Calculated properties

## trigonal GaBPSb [P3m1]
PET-MAD-S 1.6 (machine-learned potential) results
formation energy from the elements: -0.11 eV/atom

## hexagonal Zr-Ti-Ga compound ZrTiGa [P63/mmc]
r2SCAN results
calculated electronic band gap: 0.00 eV

## tetragonal scandium aluminum nitride ScAlN2 [P4/mmm]
PBEsol results
polycrystalline shear modulus in the Voigt-Reuss-Hill approximation: 178.1 GPa
VRH Young's modulus: 423.4 GPa
max. Γ phonon freq. (computed cell): 629.9 cm-1
formation energy referenced to the Fm-3m phases of ScN and AlN: 182.1 meV per atom
Poisson's ratio (Voigt–Reuss–Hill average): 0.189
isotropic aggregate VP: 10.53 km/s

## RbYS2 [R-3m], -2% biaxial strain in the (0001) plane
HSE06@PBE results
calculated minimum vertical band gap: 3.882 eV